Q: What does r2SCAN meta-GGA give for ordered NiGa0.2Al0.8 (No. 123) (remark: metallic, and in good metals electrons carry most of the heat)?
A: The bulk over shear modulus is 2.29, the longitudinal sound speed is 6.51 km/s, the transverse sound speed is 3.42 km/s, the mean sound speed is 3.82 km/s, the Debye temperature is 500 K and the minimum lattice thermal conductivity is 1.4 W/(m K).

Q: What does HSE06 hybrid DFT give for CsKCrO4 (P21/m)?
A: The calculated band gap is 4.66 eV.

Task: estimate the r2SCAN meta-GGA result for Hf3Rh4As4 (No. 6).
Answer: volume 17.2 Å³/atom

Q: What does r2SCAN+rVV10 give for SrSn2Bi2 (No. 11)?
A: The electrons per atom (filled shells, Sn 5s) is 1.6, the band centre from the Fermi level (filled shells, Sn 5s) is -6.83 eV, the electrons per atom (filled shells, Sn 5p) is 2.5, the electrons per atom (filled shells, Bi 6s) is 1.9, the band centre from the Fermi level (filled shells, Bi 6s) is -10.91 eV and the electrons per atom (filled shells, Bi 6p) is 3.6.

Task: estimate the r2SCAN+U result for thortveitite-type Cu2As2O7.
Answer: field gradient Vzz (Cu) -18.4 ×10²¹ V/m², field gradient's asymmetry (Cu) 0.01, quadrupole coupling size (Cu) 98.0 MHz, highest NQR line (Cu) 49.0 MHz, field gradient Vzz (As) 14.7 ×10²¹ V/m² and field gradient's asymmetry (As) 0.29

Q: What does r2SCAN shifted to the HSE06 gap give for Cs2LiInF6 (No. 225)?
A: The onset of direct absorption at 10 per μm is 8.09 eV, the direct absorption at 589 nm is 0.00 per μm and the efficiency of an ideal solar cell 0.5 μm thick by direct absorption is 0.0 %.

Task: estimate the HSEsol result for YAg16Ga8Al7Se32 (I-4).
Answer: magnetic moment 0.00 μB/atom

Task: estimate the r2SCAN meta-GGA result for PbO (No. 31).
Answer: powder d 6.64 pm/V, largest d with pump and harmonic polarised alike 12.0 pm/V and Miller ratio 0.037 pm/V

Task: estimate the DFT (PBEsol) result for BaZn (No. 221).
Answer: volume 31.6 Å³/atom

Q: What does r2SCAN+rVV10 with HSE06 band edges give for a fluorine dopant on a sulfur site (F_{S}) in AsS (No. 60) (8d site (0.13, 0.12, 0.45), growth conditions most favorable to the defect)?
A: The formation energy with Fermi level at valence band top (charge +1) is 0.30 eV and the formation energy with Fermi level at valence band top (charge -1) is 1.61 eV.

Task: estimate the r2SCAN shifted to the HSE06 gap result for K2SbF5 (No. 14).
Answer: onset of direct absorption at 1 per μm 6.03 eV, calculated onset above band gap 0.07 eV, onset of direct absorption at 10 per μm 6.08 eV, direct absorption at 589 nm 0.00 per μm and efficiency of an ideal solar cell 0.5 μm thick by direct absorption 0.0 %

Q: What does DFT (PBEsol) give for the (10-10) surface of Hf2Co3Al (P63/mmc) (8.7 Å film)?
A: The density of states within about 0.2 eV of the Fermi level is 0.945 states/eV per atom, the spin polarisation near the Fermi level is -5.81 % and the largest spin moment on one atom is 0.655 μB.

Task: estimate the r2SCAN+rVV10 result for KGa2Cl7 (No. 33).
Answer: energy above hull 0.0 meV/atom, cohesive energy 3.24 eV/atom and density 2.62 g/cm³

Task: estimate the r2SCAN+rVV10 shifted to the HSE06 gap result for NbHS2 (R3m).
Answer: refractive index at 589 nm (across c) 3.61 and refractive index at 589 nm (along c) 3.08

Q: What does r2SCAN meta-GGA give for beta′-YMg7 (spin polarization neglected)?
A: The volume is 23.7 Å³/atom.

Q: What does r2SCAN+rVV10 give for Na2HgSnTe4 (C2)?
A: The energy above hull is 44 meV/atom, the cohesive energy is 2.57 eV/atom, the density is 4.88 g/cm³ and the formation energy with spin-orbit coupling is -0.514 eV/atom.